Ba2Pt9B6 (P6/mmm) by r²SCAN → density 12.99 g/cm³, cohesive energy 5.93 eV/atom, states at Fermi level 0.22 per eV per atom
anhydrous beryllium sulfate (BeSO4) (Pc, monoclinic) by PBE → density 2.37 g/cm³, energy above competing phases -186 meV/atom, cohesive energy 5.02 eV/atom; vs measured: BeSO4 (tetragonal, I-4): density = 2.5 g/cm³ (298 K)
Mg2SiS4 (Fd-3m, cubic) by r²SCAN → density 2.59 g/cm³, energy above competing phases 138 meV/atom, cohesive energy 4.03 eV/atom
Cs5Mn2O6 (C2/m, monoclinic) by r²SCAN → density 4.58 g/cm³, cohesive energy 3.77 eV/atom
K2AuMoF6 (P-3m1, trigonal) by r2SCAN+U → density 4.26 g/cm³, energy above competing phases 339 meV/atom
CaYCdIn (F-43m, cubic) by r²SCAN → density 5.49 g/cm³, cohesive energy 2.93 eV/atom, states at Fermi level 0.43 per eV per atom
Cs2TlMnF6 (Fm-3m, cubic) by PBE → density 5.16 g/cm³, energy above competing phases 20 meV/atom, cohesive energy 3.92 eV/atom, states at Fermi level 0.11 per eV per atom
RaPb3 (P63/mmc, hexagonal) by PBEsol → density 10.17 g/cm³, states at Fermi level 0.51 per eV per atom
Eu2GaSi3 (P-3m1) by r²SCAN → density 5.97 g/cm³, energy above competing phases 9 meV/atom, cohesive energy 4.13 eV/atom, states at Fermi level 0.36 per eV per atom
Ge (I-43d) by PBE → density 5.88 g/cm³, energy above competing phases 231 meV/atom, cohesive energy 3.50 eV/atom, states at Fermi level 0.36 per eV per atom; vs measured: Ge (Fd-3m): cohesive energy = 3.9 eV per atom (sublimation energy); Ge (fcc, Fd-3m): density = 5.32 g/cm³ (293 K)
silver(I) nitrite (AgNO2) (Imm2, orthorhombic) by r2SCAN+rVV10 → density 4.99 g/cm³, cohesive energy 3.60 eV/atom; vs measured: density = 4.45 g/cm³ (293 K)
CsAu3O2 (P-3m1, trigonal) by r²SCAN → density 8.00 g/cm³, energy above competing phases 139 meV/atom, cohesive energy 3.23 eV/atom